First-principles data

DFT (r2SCAN) run on La₃Pd₄Sb₄ [Immm, no. 71] finished: cell volume V (22 atoms) = 542.5 Å³